With r2SCAN+rVV10, from the optical spectrum, we obtain for calcium platinum nitride (CaPtN) (Amm2) a ħω_p (Drude) of 5.47 eV.
Calculations on intermetallic Pd2Hg (Pnma) with DFT-PBEsol yield a square-wire resistivity ρ (w = 8 nm, T = 300 K) of 9.7 μΩ cm.
With DFT (r2SCAN), we obtain for potassium rhodium fluoride (KRhF7) (C2/m) a maximum magnetic moment on an individual atom of 1.05 μ_B, a magnetization of 0.26 T and a FM stabilisation energy against the most favourable competing order of 0.0 meV per magnetic atom.
With HSE06+D3, we obtain for tungsten molybdenum telluride (WMoTe4) (P-6m2) an enthalpy of formation of -0.16 eV per atom.